Simulation summary

When NbCo₄Al₅ intermetallic in No. 123 is calculated with DFT-r2SCAN, the shear modulus is 115 GPa, the Young's modulus is 282 GPa, the Poisson ratio is 0.23, the density is 6.20 g/cm³, the hydrostatic bulk modulus is 173 GPa and the universal anisotropy index is 0.38.
We ran r2SCAN+U on the bismuth copper vanadium oxide Bi₄Cu₃V₂O₁₄ in No. 2 and found that its shear modulus is 32 GPa and its Young's modulus is 82 GPa.